Computed values

Crystal, Space group, System, Theory, Vacuum work function [eV]
YRh₂Si₂ (yttrium rhodium silicide), "I4/mmm, No. 139", "(001) surface plane, outermost layer Y, subsurface Si", DFT-r2SCAN, 2.8
Nb₅Si₂As(102), "I4/mcm, No. 140", -, r2SCAN+rVV10, 4.2
Mg₂Au₃Zn intermetallic, "P4/mmm, No. 123", "(100) surface plane, outermost layer Mg₂Zn, subsurface 3 Au", DFT-r2SCAN, 3.4
Ti₂PS₂, "R-3m, No. 166", "nanosheet, 1 ML", r2SCAN+D3(BJ), 5.7
SrPd₂Au₄ intermetallic, "I4/mmm, No. 139", "(100) surface plane, 3.5 Å thick film", DFT-r2SCAN, 5.4
lacunar spinel Ti₄GaS₈(001), -, 4.9 Å thick film, DFT-r2SCAN, 4.7
Mg5Rh6Sn, Cmmm, "(010) surface, 6.6 Å film", DFT-PBEsol, 4.4
MnBe₂ intermetallic, "P6₃/mmc, No. 194", "(10-10) surface plane, outermost layer Mn₂Be, subsurface Mn₂Be", DFT-r2SCAN, 4.4
Pd₁₃Al₂ intermetallic, "C2/m, No. 12", (511) surface plane, DFT-r2SCAN, 5.0
CsCl-type CuBe(110), -, -, DFT-PBEsol, 5.2
rock-salt YbS, Fm-3m, "(111) surface, ending in Yb over S", DFT-r2SCAN, 3.8
GdFe₄Al₈ intermetallic, "I4/mmm, No. 139", "(101) surface plane, outermost layer Al, subsurface GdFe₂Al₂", DFT-r2SCAN, 4.0
ThCr2Si2-type BaPd₂As₂(102), -, -, DFT-r2SCAN, 3.8
LaMn4Al8, I4/mmm, "(101) surface, ending in half a plane of Al over LaMn2Al2", DFT-r2SCAN, 3.7
Y₃Zn₉Al₂ intermetallic, "Immm, No. 71", "(100) surface plane, outermost layer Y₃Zn₉Al₂, subsurface Y₃Zn₉Al₂", DFT-r2SCAN, 4.1
WPt₃ intermetallic, "I4/mmm, No. 139", (114) surface plane, DFT-r2SCAN, 4.9
AgCr₂S₄ (silver chromium sulfide), "Fd-3m, No. 227", "(110) surface plane, outermost layer AgCrS₂, subsurface S", DFT-r2SCAN, 5.7
pentaniobium trisilicide(213), "I4/mcm, No. 140", -, DFT-r2SCAN, 4.1
gamma-CuTi-type TiAg(101), -, 13.5 Å thick film, DFT-r2SCAN, 4.1
Ti₆IrGa intermetallic, "Pm-3, No. 200", (201) surface plane, DFT-r2SCAN, 4.1
Ca₂Rh₄ZnGa₃ intermetallic, "P-4m2, No. 115", "(101) surface plane, outermost layer 1.5 Ca (out of 2 Ca), subsurface RhGa", DFT-r2SCAN, 3.0
Ru₄RhAl₅ intermetallic, "P4/m, No. 83", "(101) surface plane, 10.8 Å thick film", HISS, 4.2
TaAlN₂ (tantalum aluminum nitride), "P3m1, No. 156", "(11-20) surface plane, 7.8 Å thick film", DFT-PBEsol, 3.5
orthorhombic TmBCO(011), -, "outermost layer a half-occupied layer of O, subsurface O and Cu", DFT-r2SCAN, 4.4